{"formula": "Sc-Co-Ga compound Sc2CoGa2", "sg": "No. 12", "xc": "r²SCAN", "second-order elastic constant C11 [GPa]": 151, "second-order elastic constant C12 [GPa]": 66.1, "second-order elastic constant C13 [GPa]": 58.4, "second-order elastic constant C22 [GPa]": 114, "second-order elastic constant C23 [GPa]": 91.2, "second-order elastic constant C33 [GPa]": 138}
{"formula": "Cs2AgCeBr6 (cesium silver cerium bromide)", "sg": "No. 225", "xc": "r²SCAN+U", "second-order elastic constant C11 [GPa]": 37.2, "second-order elastic constant C12 [GPa]": 16.2, "second-order elastic constant C44 [GPa]": 7.0}
{"formula": "Ni-Ir compound Ni4Ir3", "sg": "No. 139", "xc": "r²SCAN", "second-order elastic constant C11 [GPa]": 468, "second-order elastic constant C12 [GPa]": 161, "second-order elastic constant C13 [GPa]": 198, "second-order elastic constant C33 [GPa]": 305, "second-order elastic constant C44 [GPa]": 178, "second-order elastic constant C66 [GPa]": 131}
{"formula": "CuMnIn2Te4 (copper manganese indium telluride)", "sg": "No. 121", "xc": "r²SCAN+rVV10", "second-order elastic constant C11 [GPa]": 49.4, "second-order elastic constant C12 [GPa]": 32.1, "second-order elastic constant C13 [GPa]": 35.1, "second-order elastic constant C33 [GPa]": 48.5, "second-order elastic constant C44 [GPa]": 11.1, "second-order elastic constant C66 [GPa]": 7.6}
{"formula": "Sr2ZrF8 (strontium zirconium fluoride)", "sg": "No. 12", "xc": "r²SCAN", "second-order elastic constant C46 [GPa]": 15.1}
{"formula": "Ag5AuF8 (silver gold fluoride)", "sg": "No. 82", "xc": "r²SCAN", "second-order elastic constant C16 [GPa]": -4.7}
{"formula": "monoclinic TcO2", "xc": "r²SCAN", "second-order elastic constant C44 [GPa]": 160, "second-order elastic constant C55 [GPa]": 77.9, "second-order elastic constant C66 [GPa]": 217, "second-order elastic constant C15 [GPa]": 13.3, "second-order elastic constant C25 [GPa]": -34.8, "second-order elastic constant C35 [GPa]": -8.9}
{"formula": "Bi3ScO6", "sg": "P21/c", "xc": "r²SCAN", "second-order elastic constant C44 [GPa]": 54.1, "second-order elastic constant C55 [GPa]": 67.3, "second-order elastic constant C66 [GPa]": 50.5, "second-order elastic constant C15 [GPa]": -4.0, "second-order elastic constant C25 [GPa]": -4.3, "second-order elastic constant C35 [GPa]": 17.5}
{"formula": "Sc3RhO6 (scandium rhodium oxide)", "sg": "No. 148", "xc": "r²SCAN", "second-order elastic constant C11 [GPa]": 299, "second-order elastic constant C12 [GPa]": 131, "second-order elastic constant C13 [GPa]": 158, "second-order elastic constant C33 [GPa]": 256, "second-order elastic constant C44 [GPa]": 74.4, "second-order elastic constant C14 [GPa]": -2.1}
{"formula": "YbAl2Si2", "sg": "P-3m1", "xc": "r²SCAN", "second-order elastic constant C11 [GPa]": 148, "second-order elastic constant C12 [GPa]": 53.4, "second-order elastic constant C13 [GPa]": 33.3, "second-order elastic constant C33 [GPa]": 109, "second-order elastic constant C44 [GPa]": 49.4, "second-order elastic constant C14 [GPa]": 9.6}
{"formula": "CaBi(BO3)2", "sg": "No. 148", "xc": "r²SCAN", "second-order elastic constant C11 [GPa]": 208, "second-order elastic constant C12 [GPa]": 80.3, "second-order elastic constant C13 [GPa]": 72.0, "second-order elastic constant C33 [GPa]": 117, "second-order elastic constant C44 [GPa]": 48.9, "second-order elastic constant C14 [GPa]": 20.6}
{"formula": "V-Mo compound V5Mo3", "sg": "No. 65", "xc": "r²SCAN", "second-order elastic constant C11 [GPa]": 317, "second-order elastic constant C12 [GPa]": 197, "second-order elastic constant C13 [GPa]": 164, "second-order elastic constant C22 [GPa]": 301, "second-order elastic constant C23 [GPa]": 152, "second-order elastic constant C33 [GPa]": 360}